DFT results

With r2SCAN+U+rVV10, we obtain for monoclinic Na$_{2}$WCl$_{6}$ (P2$_{1}$/c) a theoretical E$_{gap}$ of 1.77 eV.
Calculations on monoclinic LuYO$_{3}$ (P2$_{1}$/m) with r2SCAN+D3(BJ) yield a V/N of 15.9 Å³ per atom.
With r2SCAN with HSE06 band edges, we obtain for interstitial Sc in half-Heusler ScAuSn (remark: further charges may be stable) a (+3/+2) defect level above the top of the valence band of 0.14 eV, a (+3/+2) defect level below the bottom of the conduction band of 0.17 eV, a (+2/+1) defect level above the top of the valence band of 0.23 eV, a (+2/+1) defect level below the bottom of the conduction band of 0.07 eV, a (+1/0) defect level above the top of the valence band of 0.29 eV and a (+1/0) defect level below the bottom of the conduction band of 0.02 eV.
Calculations on orthorhombic FrNiAlF$_{6}$ (Imma) (temperature: 300 K) with r2SCAN+U yield a phonon thermal conductivity along the a axis of 2.9 W/(m·K), a κ$_{ph}$ ∥ b of 1.9 W/(m·K) and a lattice thermal conductivity along the c axis of 1.9 W/(m·K).